First-principles data

crystal; symmetry; theory; result
cristobalite-like GeSe2; I-42d; PBE; volume of the conventional unit cell (Z = 4) 353.1 Å³
NaIrSSe; R3m; PBEsol; "volume of the conventional unit cell (hexagonal axes) 273.8 Å³; number of atoms in the cell 12"